Simulation summary

Q: What does MACE-MPA-0 (machine-learned potential) give for Na2TlInBr4 (P2/m) (+1.5% uniaxial strain along [100])?
A: The lowest ω_opt(Γ) (< 0 if imaginary) is 28.62 cm-1.

Q: What does r2SCAN give for Al₆As₄InSb₃ (C2/m) (at a pressure of 8 GPa)?
A: The lowest ω_opt(Γ) (< 0 if imaginary) is 53.81 cm-1.

Q: What does PBEsol give for Ag₃RbTe₂ (P3̄m1) ((0001) biaxial strain, ε_∥ = +1.6%, ε_⊥ = 0)?
A: The lowest ω_opt(Γ) (< 0 if imaginary) is 41.23 cm-1, the mean high-frequency relative permittivity is 5.776, the long-wavelength index of refraction (isotropic average) is 2.403 and the optical birefringence (extraordinary minus ordinary) is -0.178.

Q: What does HSE12s give for Heusler NbNi2Ga (Fm-3m)?
A: The lowest ω_opt(Γ) (< 0 if imaginary) is 146.6 cm-1.